## monoclinic RbCuPdSe5 (#11)
HSE06 with spin–orbit coupling results
intrinsic carrier conc. (T = 900 K): 8e+15 per cm³

## WSi2 (110) on AlSb (111)B, coincidence cell 3
r²SCAN+rVV10 results
shortest distance across the interface: 2.36 Å
interface dipole (ID): 0.394 eV

## monoclinic HfMoSn2S8 (#12), biaxial ε_∥ = +0.75%, (010) plane
r2SCAN meta-GGA results
D(E) averaged from about 0.4 eV below to about 0.4 eV above E_F: 0.434 states/eV per atom
energy difference ΔE with respect to the unstrained lattice: 0.712 meV/atom
mean biaxial stress (tension positive): 0.689 GPa

## tetragonal Zn5Se4Te (#119), biaxial ε_∥ = -2%, (100) plane
HSE06 hybrid DFT results
c-axis lattice parameter: 28.31 Å
crystallographic density D_x: 5.404 g/cc
average nearest-neighbour interatomic distance: 2.468 Å
minimum first-shell distance around Te: 2.589 Å
distance from Te to its farthest first-shell neighbor: 2.601 Å
perpendicular strain ε_⊥ along the (100) normal: 1.530 %

## trigonal In8W7Se15S7 (#143)
r2SCAN meta-GGA results
crystallographic density D_x: 6.15 g/cc
energy above the convex hull of competing phases: 22 meV/atom
E_coh per atom: 4.31 eV atom⁻¹

## tetragonal HfRu4Zn2Ge (#123)
PBEsol+DMFT results
max. long-lived d moment (PM state): 0.170 μB
largest unscreened (instantaneous) d-shell local moment: 1.444 μB
quasiparticle mass renormalization: 1.228

## monoclinic MgTe3O8 (#15)
HSE06 hybrid DFT results
computed electronic band gap: 3.53 eV

## PtV2Te6 (C2/m)
r²SCAN+rVV10 results
principal component of the electric field gradient at the vanadium site: 2.65 ×10²¹ V/m²
quadrupole asymmetry parameter for vanadium: 0.50
magnitude of C_Q(V): 3.34 MHz
V NQR frequency ν_NQR (highest line): 0.696 MHz